First-principles data

Within DFT-r2SCAN, orthorhombic Ni3Pd3Sc2 in Pmmm, No. 47 is found to have a principal component of the electric field gradient at the scandium site of -0.21 ×10²¹ V/m², a Sc-site field-gradient asymmetry parameter of 0.98, an absolute value of eQV_zz/h at the scandium nucleus of 1.13 MHz and a maximum scandium nuclear quadrupole resonance (NQR) frequency of 0.218 MHz.
rhombohedral ordered In0.2Al0.8P in R3m, No. 160 was studied in DFT-PBEsol, where its formation energy equals -0.49 eV atom⁻¹.
Within DFT-r2SCAN, tetragonal CrMgSe2 in P4/mmm, No. 123 is found to have an rms thermal displacement of Mg atoms parallel to c at 298 K of 0.105 Å, a root mean square atomic displacement (Mg, ⊥ c, 298 K) of 0.102 Å, an rms thermal displacement of Cr atoms parallel to c at 298 K of 0.093 Å, a root mean square atomic displacement (Cr, ⊥ c, 298 K) of 0.100 Å, an rms thermal displacement of Se atoms parallel to c at 298 K of 0.091 Å and a root mean square atomic displacement (Se, ⊥ c, 298 K) of 0.094 Å.
The (10-11) face of rhombohedral AgCr8Mn3S16 in R3m, No. 160 (outermost layer 2 S (out of 3 S), subsurface S and Ag) was studied in DFT-r2SCAN, where its workfunction equals 5.61 eV.
trigonal C14Mg13N28Rh in P-3m1, No. 164 (double counting: fixed, bands: pbesol, kelvin: 600) was studied in PBEsol+DMFT at 600 K with a fixed double counting, paramagnetic, where its band gap of the paramagnetic state from DMFT equals 0.0 eV, its m*/m_band (DMFT) equals 1.82, its Sommerfeld coefficient γ per formula unit from DMFT equals 36.3 mJ/(mol K²), its largest long-lived local moment along one axis in paramagnetic DMFT equals 0.56 μB and its largest instantaneous local magnetic moment along one axis from DMFT equals 1.21 μB.
monoclinic Mg2OZr4 in C2/m, No. 12 was studied in DFT-r2SCAN, where its average volume per atom equals 19.8 Å³/atom.
tetragonal Ga9Y2Zn in P4/mmm, No. 123 was studied in DFT-r2SCAN, where its L* (CIELAB colour) equals 90, its CIE a* equals 0.00, its CIE b* equals -1 and its colour coordinate C* (CIELAB) equals 1.
Within r2SCAN+rVV10, triclinic H2S4Te2 in P1, No. 1 is found to have a ΔE(VB1–VB2) of 0.26 eV.